formula; space group; theory; result
Fe8 V4 Y1; I4/mmm; r²SCAN; "ρλ along the worst axis 24.8 ×10⁻¹⁶ Ω m²; spin polarization of the current 55 %"
Au1 Cu5 Ga2 Zn1; Cmc2_1; r²SCAN; ρλ along the worst axis 14.2 ×10⁻¹⁶ Ω m²